First-principles data

Sc-Pd-Au compound Sc8PdAu2 [C2/m, no. 12]
functional: DFT (r2SCAN)
conventional cell volume (22 atoms): 473.0 Å³
volume per atom: 21.50 Å³

Ba(VO)2(AsO4)2 [Cc, no. 9]
functional: r2SCAN+U
unit cell volume (Z = 8): 1573 Å³

HgSe2S4 [C2]
functional: DFT (r2SCAN)
cell volume V (Z = 2): 369.9 Å³

KAl2O2N [Amm2, no. 38]
functional: r2SCAN+rVV10
cell volume (24 atoms): 296.6 Å³

Rb-Ba-Bi compound RbBaBi [P6_3/mmc, no. 194]
functional: hybrid DFT (HSE06)
cell volume: 255.8 Å³
number of formula units Z: 2

Mn2RhZn [I4/mmm]
functional: DFT (r2SCAN)
volume of the unit cell (Z = 2): 112.9 Å³

Au-Ag-Cu compound Au3AgCu2 [P4/mmm, no. 123]
functional: DFT (r2SCAN)
volume of the unit cell (6 atoms): 92.81 Å³

Y3GeTe2 [P-3m1, no. 164]
functional: DFT (r2SCAN)
volume of the unit cell: 169.9 Å³
number of formula units Z: 1

Nb-Cu-Pb compound Nb12Cu3Pb [Fm-3, no. 202]
functional: hybrid DFT (HSE06)
unit cell volume: 1097 Å³
number of atoms in the cell: 64

rock-salt SiC [Fm-3m, no. 225]
functional: DFT (PBE)
unit-cell volume (8 atoms): 67.26 Å³

U2Mn3Si [P63/mmc]
functional: MACE-MPA-0 (machine-learned potential)
volume of the unit cell: 177.7 Å³
number of atoms in the cell: 12
volume per atom: 14.81 Å³

ordered Cd0.25Zn0.75O [Pmn2_1, no. 31]
functional: DFT (r2SCAN)
cell volume V (16 atoms): 205.1 Å³

Au-Cu compound AuCu2 [I4/mmm, no. 139]
functional: DFT (PBEsol)
conventional cell volume: 79.65 Å³
number of atoms in the cell: 6

As3Se2 [R-3m, no. 166]
functional: DFT (PBEsol)
cell volume V (hexagonal axes): 320.6 Å³
number of formula units Z: 3

KAlSeS [P1]
functional: PET-OMAD-S (machine-learned potential)
volume of the conventional unit cell: 442.3 Å³
number of formula units Z: 4

TeAsCl [P63mc]
functional: rVV10
conventional cell volume: 165.7 Å³
number of formula units Z: 2
volume per atom: 27.62 Å³

tantalum cadmium nitride Ta3CdN [Cmcm, no. 63]
functional: DFT (r2SCAN)
unit cell volume: 312.4 Å³
number of formula units Z: 4

potassium nickel phosphide K2NiP2 [Cmcm, no. 63]
functional: DFT (r2SCAN)
unit cell volume: 488.0 Å³
number of atoms in the cell: 20

Sr2Au2PAs [P-6m2, no. 187]
functional: rMS-RPBEl
unit cell volume: 147.2 Å³
number of atoms in the cell: 6

Mg-Lu compound MgLu2 [R32, no. 155]
functional: DFT (PBE)
unit cell volume (hexagonal axes): 494.6 Å³
number of formula units Z: 6
volume per atom: 27.48 Å³

strontium manganese plutonium oxide SrMnPuO6 [P-31c, no. 163]
functional: r2SCAN+U
cell volume V: 257.8 Å³
number of formula units Z: 2
volume per atom: 14.32 Å³

hafnium tin oxide HfSnO4 [Cmmm, no. 65]
functional: DFT (r2SCAN)
cell volume V: 147.6 Å³
number of formula units Z: 2
volume per atom: 12.30 Å³

Cd2Zn2SeTe3 [Fmm2, no. 42]
functional: Stillinger-Weber (force field)
cell volume: 942.6 Å³
number of formula units Z: 4

Rh-Pt-Al compound RhPtAl2 [I4/mmm, no. 139]
functional: DFT (r2SCAN)
volume of the unit cell (8 atoms): 110.3 Å³

Sr-In-Pb compound SrIn2Pb2 [I4/mmm, no. 139]
functional: DFT (PBEsol)
unit cell volume: 315.4 Å³
number of atoms in the cell: 10

SrSi2B2O8 [Pnma]
functional: DFT (r2SCAN)
unit cell volume (Z = 4): 577.7 Å³
volume per atom: 11.11 Å³

Sr2Y2AgAuSe6 [Amm2, no. 38]
functional: DFT (PBEsol)
cell volume V: 588.5 Å³
number of formula units Z: 2
volume per atom: 24.52 Å³

Ti2FeIr2PdGa2 [P-4m2, no. 115]
functional: DFT (r2SCAN)
unit cell volume (Z = 1): 111.1 Å³

AcPt2Si [Cmcm]
functional: DFT (r2SCAN)
volume of the conventional unit cell: 337.6 Å³
number of atoms in the cell: 16

V3Co2N [P4132]
functional: DFT (PBEsol)
unit cell volume (Z = 4): 253.0 Å³

silver manganese bromide Ag2MnBr6 [Pnnm, no. 58]
functional: r2SCAN+U+rVV10
cell volume V (Z = 2): 477.9 Å³

Fe-Li compound Fe5Li [P4/mmm, no. 123]
functional: hybrid DFT (HSE06)
unit-cell volume: 79.26 Å³
number of formula units Z: 1
volume per atom: 13.21 Å³